Simulation summary

cubic Ni$_{3}$Ga$_{7}$ [Im-3m, cubic]
functional: r2SCAN meta-GGA
mean force-constant self-term for Ni: 151 N/m
mean force-constant self-term for Ga: 96 N/m

monoclinic AgZnInTe$_{3}$ [Cm, monoclinic], hole self-trapping
functional: r2SCAN+rVV10
remark: no self-trapped carrier was found
stabilisation energy of the self-trapped state: 0.00 eV